Calculated properties

Mg3Zn3Mn2Mo7ON14 [P3m1, #156], temperature: 300 by r2SCAN → 4-phonon to total scattering rate ratio for heat-carrying modes (phonon BTE, r2SCAN, 300 K) 10.9 %, Λ at κ_cum/κL = 0.5 (r2SCAN phonon BTE, 300 K) 20.1 nm, lattice thermal conductivity enhancement on isotopic purification at 300 K (r2SCAN) 19.3 %
Bi6IrO12 [R-3], temperature: 300 by r2SCAN → 4-phonon to total scattering rate ratio for heat-carrying modes (phonon BTE, r2SCAN, 300 K) 13.1 %, Λ at κ_cum/κL = 0.5 (r2SCAN phonon BTE, 300 K) 20.2 nm